DyAl$_3$C$_3$ (No. 194); DFT-r2SCAN; hole mass (in the ab plane): 1.0 m_e; hole mass (along c): 0.15 m_e
Sr$_2$ScRh$_4$Sb$_3$ (No. 115); DFT-r2SCAN; interband ε2 (0.5 eV): 54; interband ε2 (0.75 eV): 39; interband ε2 (1 eV): 28; interband ε2 (1.25 eV): 17; interband ε2 (1.5 eV): 15; interband ε2 (2 eV): 11
ilmenite-type zinc metasilicate, Bi-for-Zn substitution, 1 in 8; DFT-HSE06 (remark: doubtful: it includes the strain energy of another functional's geometry); substitution energy: 5.90 eV
NaIrIO$_6$ (No. 149); DFT-r2SCAN; electron density of states mass: 10 m_e; effective density of conduction states at 300 K: 8.4e+20 per cm³; distance to the next conduction band of its spin: 1.35 eV; hole mass: 3.0 m_e; hole density of states mass: 3.6 m_e; effective density of valence states at 300 K: 1.7e+20 per cm³
Ti$_2$NbSe$_6$ (No. 148); LDA (VWN); density of states within about 0.4 eV of the Fermi level: 0.509 states/eV per atom
BaRhIrCu (No. 160); r2SCAN with spin–orbit coupling; orbital moments (spins along c, Cu): -0.004 μB; orbital moments (spins along a, Rh): 0.044 μB; orbital moments (spins along a, Cu): -0.002 μB
TiSnO$_4$ (No. 8), F-for-O substitution, site 2a at 0.12 0 0.78; DFT-HSE06 (remark: further charges may be stable); transition level above valence band (+1/0): 3.09 eV; transition level below conduction band (+1/0): 0.58 eV
WPd$_4$Au (No. 47); DFT-r2SCAN; absorption of a small sphere in water (400 to 700 nm): 10 μm²/μm³; absorption of a small sphere in water (700 to 1350 nm): 3.3 μm²/μm³
Cu2Sb-type manganese aluminum germanide (No. 129), at 5 GPa; DFT-r2SCAN; net magnetic moment: 0.77 μB/atom; vs experiment: MnAlGe (Cu2Sb type, P4/nmm) at ambient pressure: saturation moment per atom 0.567 μB
amorphous Al58Si21La12Ba9 oxide; r2SCAN+rVV10 (remark: a learned potential made the glass); density: 3.689 g/cm³; Young's modulus: 96.000 GPa; mean coordination of the cations: 4.987; mean bond length: 2.051 Å; formation energy: -3.267 eV/atom
Li$_4$ReO$_5$ (No. 2); DFT-HSE06; theoretical least direct gap: 1.77 eV
HgSnF$_6$ (No. 148), (01$\bar{1}$2) surface plane; DD-RSH-CAM, as a correction to r2SCAN+rVV10; surface ionisation energy by DD-RSH-CAM: 13.25 eV; surface electron affinity by DD-RSH-CAM: 5.27 eV